Q: What does DFT (r2SCAN) give for Fe1 K1 Se2 (space group No. 12)?
A: The density-of-states mass of the electrons is 7.141 mₑ, the electron mass in the lightest direction is 2.269 mₑ, the electron mass in the heaviest direction is 16.055 mₑ, the electrons' distance to the next band at their edge is 0.12 eV, the density-of-states mass of the holes is 2.336 mₑ and the hole mass in the lightest direction is 0.71 mₑ.

Task: estimate the DFT (PBE) result for vacancy-ordered double perovskite K2PtBr6 (space group Fm-3m).
Answer: density 4.23 g/cm³, energy above competing phases -70 meV/atom and cohesive energy 2.73 eV/atom
Experiment gives it a density of 4.66 g/cm³ (297 K).

Q: What does PBE+D3(BJ) give for a sheet of InSbSe3 (space group R3m) (2 layers)?
A: The cleavage energy is 0.4 J/m2.

Task: estimate the CHGNet 0.3.0 (machine-learned potential) result for delafossite PtCoO₂.
Answer: volume 11 Å³/atom

Task: estimate the r2SCAN+rVV10 result for Au3 Bi2 Cs1 Rb2 (space group No. 194).
Answer: volume 35 Å³/atom

Task: estimate the DFT (r2SCAN) result for CaAlGe (space group P-6m2).
Answer: ratio of the second-greatest to the greatest of the three principal plasma energies 1

Task: estimate the r2SCAN+U, with Eu²⁺ and U = 5 eV result for Eu3 O8 P2 (space group No. 164).
Answer: position of the lowest empty 4f level by r2SCAN+U 13.0 eV and position of the highest filled 4f level by r2SCAN+U 2.5 eV

Q: What does DFT (r2SCAN) give for La2 Mg1 Ni1 O6 (space group No. 148)?
A: The density is 6.66 g/cm³ and the cohesive energy is 5.95 eV/atom.